First-principles data

Formula, Space group, Case, Functional, Cleavage energy [J/m2]
Cl2 O2 Pb2 Sr1, C2/m, "two-dimensional crystal, 1 ML", rVV10, 0.39
Zr2TaSe6, C2/m, "sheet, 1 layer", rVV10, 0.39
H2 S2 Sr1, P-3m1, "two-dimensional crystal, 1 ML", PET-OMat-S+D3(BJ) (machine-learned potential), 0.33
Cl1 Li1 O2, P42/ncm, "two-dimensional crystal, 1 ML", rev-vdW-DF2, 0.29
F2 O6 P2 Zr1, P-3m1, "two-dimensional crystal, 1 ML", SevenNet-0+D3(BJ) (machine-learned potential), 0.33
ordered In0.5Ga0.5Te, P-3m1, "two-dimensional crystal, 1 ML", HSE06+D3, 0.17
cadmium chloride CdCl2, R-3m, "two-dimensional crystal, 5 monolayers", r²SCAN+D3(BJ), 0.21
Se4 Te1 Zr1, P2/m, "two-dimensional crystal, 2 monolayers", HSE06+D3, 0.24